Calculated properties

## Zn3MgO4 (Pmn2_1), Mg_i defect
HSE06 results
remark: further charges may be stable
transition level ε(2+/+) measured from the VBM: 2.97 eV
transition level ε(2+/+) measured down from the CBM: 0.23 eV
transition level ε(+/0) measured from the VBM: 3.15 eV
transition level ε(+/0) measured down from the CBM: 0.06 eV